Computed values

Task: estimate the the study of a defect (r2SCAN+rVV10, against HSE06's band edges) result for interstitial H in Cd4SiS6 in Cc.
Answer: ΔEf of the defect at midgap under optimal growth conditions for its formation 0.73 eV and E_f(H_i⁺, EF = E_VBM) -0.56 eV

Q: What does the study of a defect (r2SCAN+rVV10, against HSE06's band edges) give for interstitial H in Ca2BiF in P21/c?
A: The ΔEf of the defect at midgap under optimal growth conditions for its formation is 1.02 eV and the E_f(H_i⁺, EF = E_VBM) is 0.92 eV.